Simulation summary

crystal, symmetry, theory, result
Ni2PtMn, "Pmm2, orthorhombic", SevenNet-0 (machine-learned potential), unit cell volume 100.6 Å³; number of atoms in the cell 8; volume per atom 12.57 Å³
Sb2Se3, "C2/m, monoclinic", rVV10, unit cell volume 282.1 Å³; number of formula units Z 2
BaAs2Bi, "C2/m, monoclinic", MACE-MPA-0 (machine-learned potential), unit-cell volume 509.5 Å³; number of atoms in the cell 16
Al2BeSiN4, "Pc, monoclinic", r2SCAN, conventional cell volume 149.6 Å³; number of formula units Z 2
NpLi2S3, "C2/m, monoclinic", r2SCAN, unit-cell volume (24 atoms) 481.7 Å³; volume per atom 20.07 Å³
CaGeI4, "C2/m, monoclinic", vdW-DF2, unit cell volume 508.0 Å³; number of atoms in the cell 12
Sr5CaO6, C2/m, PBEsol, unit cell volume 390.2 Å³; number of atoms in the cell 24; volume per atom 16.26 Å³
IrLaSbO6, "P312, trigonal", r2SCAN, unit cell volume (9 atoms) 125.8 Å³
α-quartz SiO2, "P3221, trigonal", non-SCC DFTB (tight binding), cell volume 110.7 Å³; number of formula units Z 3
Heusler SnPd2Hf, "Fm-3m, cubic", MACE-MPA-0 (machine-learned potential), conventional cell volume 287.7 Å³; number of formula units Z 4
LaSb3Se6, "P21/m, monoclinic", HSEsol, unit cell volume 566.4 Å³; number of atoms in the cell 20; volume per atom 28.32 Å³
Re4NdSi2, "Cmmm, orthorhombic", r2SCAN, unit cell volume (14 atoms) 238.8 Å³
KBaInAs2, C2/m, r2SCAN+rVV10, conventional cell volume (Z = 4) 670.0 Å³
SiSn, "R-3m, rhombohedral", LAK, volume of the unit cell (hexagonal axes) 339.0 Å³; number of formula units Z 6
VPbBaO4, "Cmcm, orthorhombic", PBEsol, unit cell volume 388.2 Å³; number of formula units Z 4
Nb2ScKO6, "P4/mmm, tetragonal", PBE, cell volume V (10 atoms) 128.2 Å³; volume per atom 12.82 Å³
8H-ZnS, "P63mc, hexagonal", Stillinger-Weber (force field), conventional cell volume (Z = 8) 315.9 Å³
HfZrSe4, I-4m2, MACE-MPA-0 (machine-learned potential), unit-cell volume 329.8 Å³; number of formula units Z 2
FeRb2O4, "Cmcm, orthorhombic", PET-OMat-S (machine-learned potential), unit-cell volume 586.7 Å³; number of atoms in the cell 28
AlGaIn2Se6, "Cm, monoclinic", MACE-MPA-0 (machine-learned potential), unit cell volume (20 atoms) 508.7 Å³; volume per atom 25.43 Å³
LaTeI, "Pnma, orthorhombic", r2SCAN+rVV10, unit cell volume 421.2 Å³; number of atoms in the cell 12; volume per atom 35.10 Å³
Sr3LaCu4O8, Pmc21, r2SCAN+U, unit-cell volume 444.2 Å³; number of formula units Z 2
NbPO5, C2, r2SCANh, volume of the conventional unit cell 308.0 Å³; number of formula units Z 4
NbRu2, Fd-3m, PBEsol, volume of the conventional unit cell (24 atoms) 363.5 Å³